Calculated properties

compound & space group & method & remark & result \\
\hline
Hf2ZrNbO8 (hafnium zirconium niobium oxide) & No. 25 & SevenNet-0 (machine-learned potential) & - & cell volume V (Z = 1) 135.8 Å³ \\
MgSb2 & I4122 & SevenNet-0 (machine-learned potential) & - & unit-cell volume 377.8 Å³; number of formula units Z 4 \\
HgSO4 & No. 31 & PBEsol & - & cell volume (12 atoms) 154.1 Å³; volume per atom 12.84 Å³ \\
Na2BaO2 (sodium barium oxide) & No. 15 & HSE06 & - & unit cell volume (20 atoms) 359.4 Å³; volume per atom 17.97 Å³ \\
Zn7S6Se & No. 160 & LDA & - & unit cell volume (hexagonal axes) 803.6 Å³; number of formula units Z 3 \\
LuSi2 (lutetium silicide) & No. 141 & r²SCAN & - & unit cell volume (Z = 4) 218.5 Å³ \\
Ti-Au-In compound TiAuIn2 & No. 123 & r²SCAN & - & volume of the unit cell 76.69 Å³; number of atoms in the cell 4 \\
CaRu2PAs & No. 107 & PBEsol & - & unit cell volume (Z = 2) 166.9 Å³ \\
ZrTiS4 (zirconium titanium sulfide) & No. 10 & LDA & - & unit cell volume (6 atoms) 114.4 Å³ \\
MgZn5Te6 & Pmm2 & N12 & - & conventional cell volume (Z = 1) 347.7 Å³ \\
Hf7NbC4 (hafnium niobium carbide) & No. 160 & PBE & - & unit cell volume (hexagonal axes, 36 atoms) 588.2 Å³; volume per atom 16.34 Å³ \\
V4Si3GeS4 & No. 121 & r²SCAN+rVV10 & - & unit cell volume (24 atoms) 332.0 Å³ \\
GaPO4 & C2/m & r²SCAN & - & volume of the conventional unit cell 267.3 Å³; number of formula units Z 4 \\
Ba3InS4Cl & No. 140 & r²SCAN+rVV10 & - & volume of the unit cell 1003 Å³; number of formula units Z 4 \\
PbBi2O6 (lead bismuth oxide) & No. 162 & optB88-vdW & - & unit-cell volume (Z = 1) 150.9 Å³ \\
Y2Cu2S & P-6m2 & PBEsol & - & unit-cell volume (Z = 1) 99.16 Å³; volume per atom 19.83 Å³ \\
La5Nd3O12 (lanthanum neodymium oxide) & No. 199 & HSE06 & - & cell volume 1426 Å³; number of formula units Z 4 \\
TaTiN2 (tantalum titanium nitride) & No. 174 & MACE-MPA-0 (machine-learned potential) & - & unit cell volume 128.8 Å³; number of formula units Z 3; volume per atom 10.73 Å³ \\
CrN (chromium nitride) & No. 139 & r²SCAN+rVV10 & - & unit cell volume 35.54 Å³; number of formula units Z 2 \\
HfGeN2 & No. 123 & optB88-vdW & - & unit cell volume 48.86 Å³; number of atoms in the cell 4 \\
TeI4 & No. 141 & PBE0 & - & cell volume (Z = 16) 4072 Å³ \\
Hf2Ni4AlSi3 (hafnium nickel aluminum silicide) & No. 115 & r²SCAN & - & volume of the unit cell 135.7 Å³; number of formula units Z 1 \\
LaLuO3 (lanthanum lutetium oxide) & No. 148 & MACE-MPA-0 (machine-learned potential) & - & volume of the unit cell (hexagonal axes, Z = 6) 466.2 Å³ \\
Sc-Ru compound Sc2Ru & No. 123 & r²SCAN & doubtful & conventional cell volume 117.3 Å³; number of atoms in the cell 6 \\